Calculated properties

Na<sub>2</sub>Ta<sub>3</sub>W<sub>6</sub>H<sub>11</sub> [Imm2, No. 44]
functional: r2SCAN
atomization energy per atom: 4.61 eV per atom